DFT results

According to r²SCAN, Sc3Au4Zn2 (Amm2) has a states at Fermi level with spin-orbit coupling of 0.62 per eV per atom.
According to DFT-LDA, ZnAgTi (P-6m2, No. 187) has a lowest optical phonon at the zone centre (negative if imaginary) of 54.15 cm⁻¹.
At the r2SCAN+rVV10 with HSE06 band edges level, the Ag (110)/Ca3WO6 (001) contact, fit 4 (remark: this method failed a lab check: a barrier's change between two metals on one substrate) shows an electron barrier of 1.27 eV and a hole barrier of 3.35 eV.
According to r2SCAN+rVV10, ScAuTe3 (Pnma, No. 62) has a formation energy of -0.68 eV/atom.
According to r²SCAN, Au5Hf (C2/m, No. 12) has an elastic constant (C44) of 42.0 GPa, an elastic constant (C55) of 23.6 GPa, an elastic constant (C66) of 66.8 GPa, an elastic constant (C15) of -1.9 GPa, an elastic constant (C25) of -11.2 GPa and an elastic constant (C35) of 6.3 GPa.
According to r2SCAN+rVV10, TlBi11O6F24 (P1) has a density of 8.90 g/cm³, an energy above competing phases of 13 meV/atom and a cohesive energy of 3.98 eV/atom.
At the GGA-PBEsol level, Cd2RuHf3 (P4/mmm, No. 123) shows a lowest optical phonon at the zone centre (negative if imaginary) of 58.26 cm⁻¹.
At the r2SCAN+rVV10 level, CdI2-type hafnium diselenide shows a mean phonon frequency (Hf) of 108 cm-1 and a mean phonon frequency (Se) of 157 cm-1.
At the r2SCAN with HSE06 band edges level, C on O's site in Ba2Ga6O11 (Pnnm) (site 8h at 0.14 0.95 0.16) (remark: further charges may be stable) shows a zero phonon line (hole capture at charge +1) of 2.34 eV, a relaxation energy (hole capture at charge +1) of 1.65 eV, a mean phonon energy (hole capture at charge +1) of 33 meV and a classical barrier to nonradiative capture (hole capture at charge +1) of 0.07 eV.
According to r2SCAN with HSE06 band edges, Nb on Hf's site in Hf3TiO8 (P-1) (site 2i at 0.22 0.79 0.77) has a unpaired electrons (charge +1) of 0.00 and a unpaired electrons (charge 0) of 1.
According to r2SCAN+rVV10 with HSE06 band edges, Cmc21 BaZnF4(010) on R-3m CuAlO2(01-12) has a valence offset (film less substrate) of -4.46 eV and a conduction offset (film less substrate) of -0.79 eV.
According to r²SCAN, Ag2Sc2SnS6 (C2/m) has a calculated band gap of 0.91 eV.